Computed values

DFT-r2SCAN gives Nb2NiGe (space group P21/m) a quadrupole coupling size (Ge) of 7.42 MHz and a highest NQR line (Ge) of 1.18 MHz. r²SCAN+U predicts that BiCu3Co4O12 (space group Im-3) has an energy above hull of 61 meV/atom, a density of 7.49 g/cm³ and a formation energy with spin-orbit coupling of -0.948 eV/atom. DFT-r2SCAN predicts that Ti4MoFe3 (space group P4/mmm) has a wavelength (dip in reflectance) of 480 nm and a reflectance (dip in reflectance) of 57 %. DFT-r2SCAN gives Li2SO4·H2O (space group P21) an electron Frohlich coupling of 3.11, an electron polaron binding of 221 meV, an electron polaron mass of 1.2 m_e, a hole Frohlich coupling of 16.7 and a mean longitudinal polar phonon of 68 meV. fully quasi-harmonic phonons in HSE06 (with r²SCAN's k-mesh correction) gives HgBeTe2 (space group I-42d) a mean linear thermal expansion at 300 K in the full quasi-harmonic approximation by HSE06 of 9.7 10⁻⁶/K. r²SCAN with spin–orbit coupling predicts that Ca5Ga2Sb6 (space group Pbam) (remark: The undoped crystal's own electrons and holes change the coefficient by 10 μV/K or more up to 10¹⁹ per cm³ at 300 K, up to 10²⁰ at 600 K and up to 10²⁰ at 900 K, and the second set's often at heavier doping and lower temperature too. Those values, of which some even have their sign reversed, hang on the gap, and on giving electrons and holes the same relaxation time. r2SCAN usually makes a gap too narrow. HSE06 gives these bands a gap of 0.30 eV) has a undoped Seebeck coefficient (a, 300 K) of 46 μV/K, a undoped Seebeck coefficient (a, 600 K) of 45 μV/K, a undoped Seebeck coefficient (a, 900 K) of 41 μV/K, a undoped Seebeck coefficient (b, 300 K) of -203 μV/K, a undoped Seebeck coefficient (b, 600 K) of -155 μV/K and a undoped Seebeck coefficient (b, 900 K) of -132 μV/K. DFT-r2SCAN gives FeCu3Al4 (space group P4/mmm) an elastic constant (C11) of 198 GPa, an elastic constant (C12) of 101 GPa, an elastic constant (C13) of 116 GPa, an elastic constant (C33) of 164 GPa, an elastic constant (C44) of 115 GPa and an elastic constant (C66) of 121 GPa. DFT-r2SCAN gives NpAs2 (space group P4/nmm) a formation energy of -0.93 eV per atom. DFT-HSE06 predicts that TiSi2N4 (space group P63/mmc) has a theoretical band gap of 2.57 eV. r²SCAN+rVV10 gives Immm Ti3B4(001) on Pnma Ca2Ge(100) (remark: this method failed a lab check: work of separation) a work of separation of 1.57 J/m². r²SCAN shifted to the HSE06 gap predicts that Sr6Bi2Al12O27 (space group R3) has an onset of direct absorption at 1 per μm of 5.25 eV, a theoretical onset above band gap of 0.49 eV, an onset of direct absorption at 10 per μm of 5.39 eV, a direct absorption at 589 nm of 0.00 per μm and an efficiency of an ideal solar cell 0.5 μm thick by direct absorption of 0.0 %. r²SCAN+D3(BJ) gives CsKCAs2 (space group C2/m) (4:4 superlattice) (remark: doubtful) an electron effective mass of 1.28 electron masses. DFT-r2SCAN gives HfFeGe (space group P-62m) (remark: without LO-TO splitting) a highest zone-center phonon of 270 cm⁻¹. r²SCAN+U shifted to the HSE06 gap gives Ba2CaCuMo2F14 (space group C2/c) a refractive index at long wavelengths of 1.60, an electronic permittivity of 2.56, a refractive index at 589 nm of 1.67, a birefringence at long wavelengths of 0.032, a birefringence at 589 nm of 0.105 and an onset of direct absorption at 1 per μm of 2.40 eV. DFT-r2SCAN predicts that Ca3Ir4Al7 (space group C2/m) has an elastic constant (C44) of 51.4 GPa, an elastic constant (C55) of 34.7 GPa, an elastic constant (C66) of 47.0 GPa, an elastic constant (C15) of -5.7 GPa, an elastic constant (C25) of 9.0 GPa and an elastic constant (C35) of 7.0 GPa. DFT-HSE06 predicts that Mg4Pt2PdCu (space group R-3m) has a theoretical band gap of 0.00 eV. DFT-HSE06 gives ZnMnO2 (space group P3m1) a largest atomic moment of 3.99 μB, a magnetisation of 0.00 T and a lead of parallel spins over the best other order of -121 meV per magnetic atom. HSE06 with spin–orbit coupling gives hole-type charge carriers in Ag2CdO4 (space group I41/amd) a Seebeck coefficient at 600 K (doping 1e+18 per cm³) of 825 μV/K, a Seebeck coefficient at 600 K (doping 1e+19 per cm³) of 627 μV/K, a Seebeck coefficient at 600 K (doping 1e+20 per cm³) of 429 μV/K and a Seebeck coefficient at 600 K (doping 1e+21 per cm³) of 233 μV/K. r²SCAN+rVV10 predicts that Bi4SnSe7 (space group P-3m1) has a formation energy of -0.44 eV per atom. DFT-r2SCAN predicts that CaY5Mg4 (space group P4/mmm) has a resistivity times mean free path along worst axis of 54.7 ×10⁻¹⁶ Ω m² and a spin polarisation of current of -10 %. DFT-r2SCAN gives Rb2TiTeO6 (space group R3) (at T = 300 K) a frequency below which heat is carried (50%) of 47 cm-1 and a frequency below which heat is carried (90%) of 163 cm-1. DFT-HSE06 gives RaSiO3 (space group Pm-3m) a theoretical band gap of 1.83 eV. r²SCAN+U predicts that Ca2MnO3(PO4) (space group Cm) (remark: has imaginary modes; without LO-TO splitting) has a highest zone-center phonon of 1058 cm⁻¹. the study of adsorption in HSE06 (starting from r²SCAN+rVV10's structures) gives the (010) face of HgCd2Te3 (space group Cc) an adsorption energy of O by HSE06 of 2.44 eV, an adsorption energy of S by HSE06 of 0.82 eV and an adsorption energy of O less that of S by HSE06 of 1.63 eV.